DFT results

crystal  space group  system  functional  remark  computed band gap [eV]  expt.
SbAs2Se6  C2/c, #15  -  r²SCAN+rVV10  -  0.00  -
CdCN3H6Br3  C2/c, #15  -  DFT-HSE06  -  4.48  -
Pd5PtSn2  I4/mmm, #139  -  DFT-r2SCAN  -  0.00  -
AgIrF5  C2/c, #15  -  DFT-HSE06  -  1.96  -
stannite Cu2CdSnS4  I-42m, #121  pressurized to 3 GPa  DFT (LDA)  doubtful: the gap is so narrow that the bands may be crossed or inverted  0.08  Cu2CdSnS4 (stannite, I-42m) at ambient pressure: band gap 1.29 eV (direct)
NaLiSc2S4  P3m1, #156  1/1 superlattice  AM05  -  1.43  -
Cs2MgZnAg2Se4  C222, #21  -  DSH  -  3.71  -
PtSeO4  Cmcm, #63  -  GW (G₀W₀@HSE06)  -  1.78  -
Cs6HF5  C2/m, #12  -  DFT-HSE06  -  4.65  -
HgZn3Sb8  P2_1, #4  -  DFT-HSE06  -  1.02  -
Y4PoTe5  F222, #22  start: r²SCAN  GW (G₀W₀@r²SCAN)  -  1.52  -
Sc3NS3  Pnma, #62  -  DD-r²SCANH  -  2.30  -
Pt2Cu3Al5  P4/mmm, #123  +1.2% [110] uniaxial strain  DFT-PBEsol  -  0.00  -
Cd3Be2Se4Te  Imm2, #44  -  GW (G₀W₀@HSE06)  -  1.95  -
Tl2SrPaBr8  P2/m, #10  -  DFT-HSE06  -  3.27  -
YCo3O6  C2/m, #12  -  GW (G₀W₀@r²SCAN)  -  2.69  -
ZrW5Mo6  Immm  -  DFT-r2SCAN  -  0.00  -
NaPt2Se3  P6_3mc, #186  -  DFT-HSE06  -  1.68  -
NaAuP2  C2/c, #15  -  DFT-r2SCAN  -  0.29  -
rock-salt CaSe  Fm-3m, #225  after r2SCAN+rVV10 structural relaxation  PBE0  -  3.64  band gap 3.85 eV (NaCl type, single crystal, 2 K, indirect, X conduction band to Γ valence band)
SmPdSn  Pnma  -  DFT-r2SCAN  4f levels left out  0.00  -
VCrH4  P4/mmm, #123  NM calculation  DFT-r2SCAN  -  0.00  -
NbRh2Zn  I4/mmm, #139  -  DFT-r2SCAN  -  0.00  -
LaB6  Pm-3m, #221  -  DFT-HSE06  -  0.00  -